Calculated properties

- FeRuAlSi [F$\bar{4}$3m, cubic]: r2SCAN meta-GGA Curie–Weiss θ 80 K
- Cu$_3$(PO$_4$)$_2$·H$_2$O [C2/c, monoclinic]: r2SCAN+U Curie–Weiss θ -28 K
- NiCo$_5$O$_{12}$ [P$\bar{1}$, triclinic]: r2SCAN+U+rVV10 Curie–Weiss θ -93 K
- MnSiF$_6$ [P2$_1$/c, monoclinic]: r2SCAN+U Curie–Weiss θ -2.7 K
- AgMg$_3$(CO$_3$)$_4$ [C2, monoclinic]: r2SCAN meta-GGA Curie–Weiss θ 0.81 K
- C$_{10}$H$_8$ClMnN$_3$O$_2$ [P$\bar{1}$, triclinic]: r2SCAN+rVV10 Curie–Weiss θ -4.4 K
- Cu$_2$MgCr$_4$S$_8$ [R$\bar{3}$m, rhombohedral]: r2SCAN meta-GGA Curie–Weiss θ 121 K
- V$_4$CSe$_5$ [C2/m, monoclinic]: r2SCAN meta-GGA (remark: With all its spins parallel, the crystal lies 75 meV per spin above this order in r2SCAN, which is far less than in the model. So its spins don't follow the model, and none of these values can be relied on) Curie–Weiss θ -624 K
- NaVTcS$_3$ [P$\bar{1}$, triclinic]: r2SCAN meta-GGA Curie–Weiss θ -308 K
- BaSrNiF$_6$ [P$\bar{3}$1c, trigonal]: r2SCAN+U Curie–Weiss θ -0.36 K
- Ni$_3$Rh$_2$Ir$_2$ [C2/m, monoclinic]: r2SCAN meta-GGA Curie–Weiss θ 200 K
- GdAg2CrO4 [P-3m1]: r2SCAN+U Curie–Weiss θ -12 K
- ammonium cobalt Tutton salt ((NH$_4$)$_2$Co(SO$_4$)$_2$·6H$_2$O): r2SCAN+U+rVV10 Curie–Weiss θ 0.026 K [experiment: Curie-Weiss temperature -22 K (magnetic susceptibility)]
- CsKIrF$_6$ [P312, trigonal]: r2SCAN meta-GGA Curie–Weiss θ -0.71 K
- Li4NiTaO6 [C2]: r2SCAN+U Curie–Weiss θ 0.67 K
- Ba$_6$Ni$_5$O$_{15}$ [R32, rhombohedral]: r2SCAN+U Curie–Weiss θ -1.1 K
- LiAc$_4$Ti$_3$O$_{12}$ [P$\bar{1}$, triclinic]: r2SCAN+U Curie–Weiss θ -47 K
- weberite-type Gd$_3$NbO$_7$ [C222$_1$, orthorhombic]: r2SCAN meta-GGA Curie–Weiss θ -16 K